Simulation summary

1. K2Sc2SnS6 in C2/m: r2SCAN+rVV10 (remark: without LO-TO splitting) highest zone-center phonon 347 cm⁻¹
2. Ta7Cu6 in R-3m: r2SCAN meta-GGA volume 14.9 Å³ per atom
3. MgAl2SnO6 in P-3m1, trigonal, at 1.5 GPa: rev-vdW-DF2 computed band gap 0.00 eV
4. BaSrSbBr in R3m, rhombohedral: r2SCAN+rVV10+SOC hole mass (harmonic mean over directions) 0.540 m_e
5. GaAlF6 in R-3, F vacancy: r2SCAN with HSE06 band edges emission width at 300 K (hole capture at charge 0) 0.95 eV
6. Ca8As5Se in I-4, tetragonal: r2SCAN+rVV10 colour CIELAB (L*) 59, colour CIELAB (a*) -3, colour CIELAB (b*) -13, colour CIELAB (C*) 13
7. Ga2AlTe3 in C2/m: r2SCAN+rVV10 electron mass within layers 0.27 m_e, electron density of states mass 0.52 m_e, effective density of conduction states at 300 K 9.4e+18 per cm³, distance to the next conduction band 0.08 eV, hole mass 0.86 m_e, hole mass within layers 1.1 m_e
8. Cs2Rb2HgSb2 in R-3m, 121Sb Mössbauer spectrum: r2SCAN+rVV10 isomer shift against InSb (Sb) 0.40 mm/s, quadrupole coupling (Sb) -10.45 mm/s, field gradient Vzz (Sb) 23.8 ×10²¹ V/m², field gradient's asymmetry (Sb) 0.00
9. RbTeS3 in P-1: r2SCAN+rVV10 hole mass (at 5° from [10−1]) 1.6 m_e, hole mass (at 25° from [1−11]) 6.4 m_e, hole mass (at 17° from [111]) 16 m_e
10. Mg3Ta2Al18 in Fd-3m, cubic, (110) surface plane, terminated by TaAl3.5 (out of Mg2TaAl4) over 3 Al: r2SCAN meta-GGA work function 4.28 eV
11. molybdenum sulfide selenide (MoSeS) in P-6m2, hexagonal, V_{Mo}^{×} defect, site 1d at 1/3 2/3 0.5, Mo-rich: r2SCAN+rVV10 formation energy 6.12 eV
12. BaMgAg in P4/nmm, tetragonal: WC lowest optical phonon at the zone centre (negative if imaginary) 59.07 cm⁻¹